Calculated properties

Q: What does r²SCAN give for C2F6Na2O4Sb2 (#15)?
A: The band-gap shift per unit pressure is -105 meV/GPa, the computed hydrostatic deformation potential of the gap (dE_g/dlnV) is 2.65 eV, the computed dE_g^dir/d ln V is 2.39 eV and the B is 25.2 GPa.

Task: estimate the r²SCAN result for AlMnRuTa (#216).
Answer: second-order elastic constant C11 346 GPa, second-order elastic constant C12 151 GPa and second-order elastic constant C44 129 GPa

Task: estimate the r²SCAN result for a neutral vacancy on the Ti sublattice (v_Ti) (site 2 of 2) in N4Ti2VZr (#22) (32 atoms per supercell).
Answer: DOS near EF (about ±0.4 eV) 0.318 states/eV per atom, spin polarization near the Fermi level 5.72 %, M_tot per cell 0.891 μ_B and max. atomic spin moment ms 1.751 μ_B

Q: What does r²SCAN give for AlCa12Zn6 (#204)?
A: The ε2^inter(0.5 eV) is 104, the ε2^inter(0.75 eV) is 42, the ε2^inter(1 eV) is 32, the ε2^inter(1.25 eV) is 28, the ε2^inter(1.5 eV) is 20 and the ε2^inter(2 eV) is 7.5.

Task: estimate the r2SCAN+rVV10 result for Ba3OSeS (P21/m).
Answer: convex hull distance ΔE_hull 104 meV/atom, cohesive energy (E_coh) 5.01 eV atom⁻¹ and ρ 4.43 g/cc

Task: estimate the GGA-PBEsol result for GaIrMgSr (#160).
Answer: B0 53 GPa

Q: What does r2SCAN+rVV10 give for the 2D heterostructure MoSeS/ZrSeS?
A: The E_bind is 15.39 meV Å⁻², the interlayer separation is 3.346 Å and the interface dipole potential step is -0.012 eV.

Task: estimate the r2SCAN + spin-orbit coupling result for conduction electrons in Al2BaO8Ti2 (#147) (remark: The electrons are so heavy that they may hop rather than move in bands, which the calculation assumes).
Answer: 300 K Seebeck coefficient when doped to 1e+18 carriers per cubic centimeter -832 uV/K, 300 K Seebeck coefficient when doped to 1e+19 carriers per cubic centimeter -634 uV/K, 300 K Seebeck coefficient when doped to 1e+20 carriers per cubic centimeter -435 uV/K and 300 K Seebeck coefficient when doped to 1e+21 carriers per cubic centimeter -236 uV/K